{"formula": "PdNiCu3", "sg": "C2/c", "xc": "PBEsol+DMFT", "Sommerfeld coefficient [mJ/(mol K²)]": 9.145}
{"formula": "EuAuSn", "sg": "Imm2, orthorhombic", "xc": "r2SCAN meta-GGA", "energy above hull (E_hull) [meV atom⁻¹]": 0.0, "cohesive energy of the solid [eV/atom]": 3.80, "density of states at the Fermi level [per eV per atom]": 0.50, "γ_band [mJ/(mol K²)]": 3.54, "volumetric mass density [g cm⁻³]": 10.24, "E_form (SOC) [eV/atom]": -0.856}